Task: estimate the PET-OMAD-S (machine-learned potential) result for monoclinic Pd2Au5Ag2 (C2/m, monoclinic).
Answer: volume of the unit cell (18 atoms) 292.7 Å³

Task: estimate the PBE+D3(BJ) result for In3GaSe2S2 (P3m1).
Answer: unit-cell volume 212.2 Å³ and number of atoms in the cell 8

Q: What does PET-MAD-S 1.6 (machine-learned potential) give for monoclinic ZrSi4CGe4 (Cm, monoclinic)?
A: The cell volume is 393.9 Å³ and the number of atoms in the cell is 20.

Q: What does HSEsol give for cubic Cs3TlAt2I2 (Fm-3m, cubic)?
A: The conventional cell volume is 5780 Å³ and the number of formula units Z is 16.

Task: estimate the DFT-PBEsol result for trigonal BaZrP2O8 (P-3m1, trigonal).
Answer: volume of the unit cell 179.4 Å³ and number of formula units Z 1

Q: What does PBE+D3(BJ) give for rhombohedral As8Te9 (R-3m, rhombohedral)?
A: The cell volume (hexagonal axes) is 1332 Å³ and the number of formula units Z is 3.

Q: What does DFT-PBEsol give for orthorhombic Na2TaNbO6 (Pmm2, orthorhombic)?
A: The unit cell volume is 123.3 Å³ and the number of formula units Z is 1.

Task: estimate the DFT-PBEsol result for tetragonal HfGeTe (P4/nmm, tetragonal).
Answer: cell volume 124.4 Å³ and number of formula units Z 2

Q: What does DFT-r2SCAN give for orthorhombic TbCoSi2 (Cmcm, orthorhombic)?
A: The unit-cell volume is 258.1 Å³, the number of atoms in the cell is 16 and the volume per atom is 16.13 Å³.

Task: estimate the DFT-PBEsol result for cubic Ti3Mo (Fm-3m, cubic) (remark: doubtful).
Answer: unit-cell volume (16 atoms) 253.6 Å³ and volume per atom 15.85 Å³

Task: estimate the PET-OMat-S (machine-learned potential) result for GdNiSn (P63/mmc).
Answer: volume of the conventional unit cell (Z = 2) 127.5 Å³

Task: estimate the DFT-r2SCAN result for hexagonal CsSrHg4 (P6/mmm, hexagonal).
Answer: conventional cell volume (Z = 1) 209.0 Å³